First-principles data

RuCo5Cu2 (P-6m2), +2.25% shear strain between [11-20] and [0001] by PBEsol -> mean distance to the nearest neighbour 2.443 Å, shortest distance from Co to its first shell of neighbours 2.397 Å, longest distance from Co to its first shell of neighbours 2.565 Å
ordered Cs0.5Rb0.5LaO2 (P-6m2, no. 187) by GW (G0W0 from r2SCAN) -> calculated smallest direct gap 4.456 eV